At the r2SCAN+rVV10 level, monoclinic Ga2 Ir1 O5 [P2/m] (remark: the magnetic order is undecided) shows a total spin moment of 0.00 μB/formula unit.

At the r2SCAN level, monoclinic S3 Tm2 [P2_1/m] (remark: 4f moments left out) shows a magnetic moment per formula unit of 0.00 μB.

According to r2SCAN, L12 MnPt3 [Pm-3m] has a magnetic moment of 4.55 μB per formula unit.

According to r2SCAN, trigonal Cl7 Se1 V3 [P3m1] has a net magnetic moment per formula unit of 0.00 μB.